* MnGa$_{2}$WO$_{8}$ (space group Cmmm, #65): r2SCAN+U root mean square displacement (RMSD) of W along the crystallographic a axis at 298 K 0.048 Å, rms displacement of W along the b axis at 298 K 0.077 Å, u$_{rms}$,∥c(W, 298 K) 0.055 Å, root mean square displacement (RMSD) of O along the crystallographic a axis at 298 K 0.068 Å, rms displacement of O along the b axis at 298 K 0.078 Å, u$_{rms}$,∥c(O, 298 K) 0.062 Å
* RbYAuTe$_{3}$ (space group Cmcm, #63): r2SCAN+rVV10 plasma frequency 2.12 eV, root mean square (RMS) electron velocity on the Fermi surface 3.55 ×10⁵ m/s, electrical resistivity times electron MFP 45.3 ×10⁻¹⁶ Ω m², plasma frequency along the direction where it is lowest 0.40 eV, largest intraband plasma frequency 2.64 eV, figure of merit ρλ along the optimal transport axis 27.2 ×10⁻¹⁶ Ω m²